Task: estimate the HSE06 hybrid DFT result for AgCu7In8S16 in I-4.
Answer: unit-cell volume 1403 Å³ and number of formula units Z 2

Task: estimate the r2SCAN+rVV10 result for C2LaTh2 in P-3m1.
Answer: unit cell volume 117.2 Å³ and number of atoms in the cell 5

Q: What does DFT (PBEsol) give for GaN2Sc in P4/mmm?
A: The volume of the unit cell is 41.71 Å³, the number of formula units Z is 1 and the volume per atom is 10.43 Å³.

Task: estimate the DFT (PBE) result for LiTi2 in I4/mmm.
Answer: unit cell volume (6 atoms) 109.7 Å³

Task: estimate the DFT (PBE) result for HfO8Si2Ti in Pm.
Answer: unit cell volume (12 atoms) 117.9 Å³

Q: What does PBE+D3(BJ) give for MoS2Se2W in P3m1?
A: The volume of the unit cell is 222.4 Å³ and the number of atoms in the cell is 12.

Q: What does SCAN give for O3SrTi in P4mm?
A: The volume of the unit cell (5 atoms) is 59.77 Å³ and the volume per atom is 11.95 Å³.

Q: What does r2SCAN meta-GGA give for Cs2PbCl2IBr in Fmm2?
A: The unit-cell volume is 1206 Å³, the number of formula units Z is 4 and the volume per atom is 43.07 Å³.

Task: estimate the r2SCAN meta-GGA result for TeZr in P63/mmc.
Answer: conventional cell volume 193.5 Å³ and number of atoms in the cell 8

Q: What does r2SCAN+rVV10 give for Cd3S4Zn in P-43m?
A: The cell volume is 187.8 Å³, the number of formula units Z is 1 and the volume per atom is 23.48 Å³.

Task: estimate the r2SCAN+rVV10 result for CaSe in R3m.
Answer: cell volume (hexagonal axes, Z = 6) 313.3 Å³ and volume per atom 26.11 Å³

Q: What does r2SCAN meta-GGA give for Al5AsIn3Sb7 in R3m?
A: The cell volume V (hexagonal axes) is 1474 Å³, the number of formula units Z is 3 and the volume per atom is 30.71 Å³.